1. SrCo4Ge6 (I-42m): r²SCAN distance to the convex hull 55 meV per atom, atomization energy per atom 4.18 eV/atom, total DOS at the Fermi energy 0.37 per eV per atom, unenhanced Sommerfeld coefficient γ 9.7 mJ/(mol K²), volumetric mass density 7.41 g/cm3